Simulation summary

r2SCAN+U predicts that Cs2KMoF6 (space group Fm-3m, no. 225) has a Θ_CW of -1.1 K.

r2SCAN gives Ti6IrGa (space group Pm-3, no. 200) a Θ_CW of 211 K.

r2SCAN+U+rVV10 predicts that RbCuFe2Br8 (space group C2/m, no. 12) has a Θ_CW of -62 K.

r2SCAN+U gives RbNa2Fe3(P2O7)2Cl (space group C2/c, no. 15) a Θ_CW of -33 K.

r2SCAN predicts that Y8Ag2Zn (space group C2/m) has a Θ_CW of 59 K.

r2SCAN+U+rVV10 predicts that CrVI4 (space group P-1, no. 2) has a Θ_CW of 39 K.

r2SCAN+U+rVV10 gives RbNaCuBr4 (space group P-1, no. 2) a Θ_CW of -12 K.

r2SCAN predicts that La8CoPt2 (space group C2/m) has a Θ_CW of 30 K.